First-principles data

Task: estimate the r2SCAN+rVV10 result for WMo$_{2}$Se$_{4}$S$_{2}$ in #156.
Answer: total-energy difference E(nonpolar reference) − E(polar) 87.3 meV/atom

Q: What does r²SCAN give for IrSi$_{3}$P$_{3}$ in #4?
A: The total-energy difference E(nonpolar reference) − E(polar) is 491 meV/atom.